{"formula": "YLuSi2O7", "sg": "C2", "xc": "MACE-MPA-0+D3(BJ) (machine-learned potential)", "cell volume [Å³]": 282.4, "number of atoms in the cell": 22}